DFT-LDA predicts that HfTiVTe6 in No. 156 (remark: another spin order may be lower) has a net magnetic moment of 0.91 μB per formula unit.

DFT (r2SCAN) gives IrNi4 in No. 87 a total moment μ_tot of 3.64 μB per formula unit.

DFT-LDA gives MgNi2O4 in Fd-3m a net magnetic moment of 2.00 μB per formula unit.

r2SCAN+rVV10 gives Ca4OF6 in P63mc a net magnetic moment of 0.00 μB per formula unit.

r2SCAN+rVV10 gives Na2GeS3 in Cmc21 a total moment μ_tot of 0.00 μB per formula unit.

DFT (r2SCAN) gives CuPtCr3Te4 in No. 156 (remark: the magnetic order is undecided) a net magnetic moment of 3.89 μB/formula unit.

DFT (r2SCAN) predicts that HgIr2S4 in No. 227 has a magnetic moment per formula unit of 0.00 μB.

DFT (r2SCAN) gives ZnVF6 in P312 (remark: another spin order may be lower) a net magnetic moment of 1.00 μB/formula unit.

r2SCAN+U predicts that Ag2PuCl6 in P42/mnm has a total magnetic moment of 4.00 μB per formula unit.

DFT (r2SCAN) predicts that Rb2KVH6 in No. 225 has a total magnetic moment per formula unit of 2.0 μB.

DFT (r2SCAN) gives Y2MgIr2 in No. 71 a total moment μ_tot of 0.00 μB per formula unit.

DFT (r2SCAN) gives ScNiB3 in No. 63 a total moment μ_tot of 0.00 μB per formula unit.

DFT (r2SCAN) predicts that Li2Ba3Fe4As6 in No. 12 has a magnetic moment of 0.00 μB per formula unit.

DFT (r2SCAN) gives Ni2SnAs in No. 187 a magnetic moment of 0.00 μB/formula unit.

DFT (r2SCAN) gives Y2Zr3Pt6Sb6 in Cm a magnetic moment of 0.00 μB/formula unit.

r2SCAN+U gives CaCoP2O7 in No. 2 a net moment of 0.00 μB/formula unit.

r2SCAN+U+rVV10 gives Fe4Ge(BO3)4(SO4)2 in No. 147 a net magnetic moment of 0.00 μB/formula unit.

PBE+U gives Zn3InCrO6 in R3m (remark: another spin order may be lower) a magnetic moment of 3.00 μB per formula unit.

r2SCAN+rVV10 predicts that PdTiTe4 in No. 10 has a total magnetic moment of 0.21 μB/formula unit.

DFT (r2SCAN) gives MnPd4Au3 in No. 139 a total moment μ_tot of 4.75 μB per formula unit.

DFT (r2SCAN) gives TiVMo in No. 156 a total magnetic moment per formula unit of 0.44 μB.

DFT (r2SCAN) predicts that BaZnAlF7 in C2/c has a total spin moment per formula unit of 0.00 μB.

DFT (r2SCAN) predicts that Sc3Co3Al in Cmcm has a total magnetization per formula unit of 0.00 Bohr magnetons.

DFT (r2SCAN) gives RbPuMo2O8 in No. 164 a magnetic moment of 5.00 μB per formula unit.